r²SCAN run on CrTaO4 [P2/c] finished: ΔH_f = -2.84 eV atom⁻¹